Task: estimate the r2SCAN result for Rb4LiZn3F12 (space group Im-3m) (remark: metallic, and in good metals electrons carry most of the heat).
Answer: K/μ 2.01, speed of longitudinal sound waves 4.69 km s⁻¹, transverse speed of sound 2.56 km s⁻¹, Debye sound velocity vD 2.86 km s⁻¹, Debye temperature 355 K and minimum phonon thermal conductivity 0.95 W/(m K)

Q: What does r2SCAN+rVV10 give for ordered Zr0.75Ti0.25Se2 (space group R-3m)?
A: The K/μ is 1.99, the speed of longitudinal sound waves is 3.29 km s⁻¹, the transverse speed of sound is 1.80 km s⁻¹, the Debye sound velocity vD is 2.01 km s⁻¹, the Debye temperature is 203 K and the minimum phonon thermal conductivity is 0.44 W/(m K).

Q: What does r2SCAN give for Au4SnSb (space group P1) (remark: metallic, and in good metals electrons carry most of the heat)?
A: The K/μ is 7.23, the speed of longitudinal sound waves is 2.93 km s⁻¹, the transverse speed of sound is 1.00 km s⁻¹, the Debye sound velocity vD is 1.14 km s⁻¹, the Debye temperature is 120 K and the minimum phonon thermal conductivity is 0.35 W/(m K).

Q: What does r2SCAN give for Ti8Se3 (space group C2/m) (remark: metallic, and in good metals electrons carry most of the heat)?
A: The K/μ is 1.76, the speed of longitudinal sound waves is 6.22 km s⁻¹, the transverse speed of sound is 3.53 km s⁻¹, the Debye sound velocity vD is 3.93 km s⁻¹, the Debye temperature is 458 K and the minimum phonon thermal conductivity is 1.1 W/(m K).

Q: What does r2SCAN give for Sr2Ru2Si2B (space group C2/m) (remark: metallic, and in good metals electrons carry most of the heat)?
A: The K/μ is 1.51, the speed of longitudinal sound waves is 4.89 km s⁻¹, the transverse speed of sound is 2.90 km s⁻¹, the Debye sound velocity vD is 3.21 km s⁻¹, the Debye temperature is 350 K and the minimum phonon thermal conductivity is 0.80 W/(m K).

Task: estimate the r2SCAN result for Ti6Zn5In (space group Immm) (remark: metallic, and in good metals electrons carry most of the heat).
Answer: K/μ 1.75, speed of longitudinal sound waves 5.60 km s⁻¹, transverse speed of sound 3.19 km s⁻¹, Debye sound velocity vD 3.54 km s⁻¹, Debye temperature 419 K and minimum phonon thermal conductivity 1.0 W/(m K)

Task: estimate the r2SCAN result for Ba13Ca2 (space group P-1) (remark: metallic, and in good metals electrons carry most of the heat).
Answer: K/μ 1.45, speed of longitudinal sound waves 2.27 km s⁻¹, transverse speed of sound 1.36 km s⁻¹, Debye sound velocity vD 1.50 km s⁻¹, Debye temperature 112 K and minimum phonon thermal conductivity 0.18 W/(m K)

Q: What does r2SCAN+rVV10 give for C24H30O18P6Tb2 (space group P-1)?
A: The K/μ is 2.04, the speed of longitudinal sound waves is 3.69 km s⁻¹, the transverse speed of sound is 2.01 km s⁻¹, the Debye sound velocity vD is 2.25 km s⁻¹, the Debye temperature is 308 K and the minimum phonon thermal conductivity is 0.91 W/(m K).